Calculated properties

r²SCAN predicts that TaBaO₃ in Pm3̄m has a vibrational free energy at 50 K of 57 meV/atom, a vibrational free energy at 100 K of 55 meV/atom, a vibrational free energy at 200 K of 43 meV/atom, a vibrational free energy at 298 K of 24 meV/atom, a vibrational free energy at 600 K of -74 meV/atom and a vibrational free energy at 1000 K of -260 meV/atom.

r²SCAN predicts that Ag2HgGeS4 in I-42m has a vibrational free energy at 50 K of 30 meV/atom, a vibrational free energy at 100 K of 23 meV/atom, a vibrational free energy at 200 K of -2 meV/atom, a vibrational free energy at 298 K of -38 meV/atom, a vibrational free energy at 600 K of -189 meV/atom and a vibrational free energy at 1000 K of -449 meV/atom.

r2SCAN+rVV10 predicts that Ba₅Sb₃F in I4/mcm has a vibrational free energy at 50 K of 15 meV/atom, a vibrational free energy at 100 K of 6 meV/atom, a vibrational free energy at 200 K of -27 meV/atom, a vibrational free energy at 298 K of -72 meV/atom, a vibrational free energy at 600 K of -254 meV/atom and a vibrational free energy at 1000 K of -556 meV/atom.

r²SCAN predicts that stannite HgCu₂GeS₄ has a vibrational free energy at 50 K of 35 meV/atom, a vibrational free energy at 100 K of 30 meV/atom, a vibrational free energy at 200 K of 10 meV/atom, a vibrational free energy at 298 K of -20 meV/atom, a vibrational free energy at 600 K of -154 meV/atom and a vibrational free energy at 1000 K of -391 meV/atom.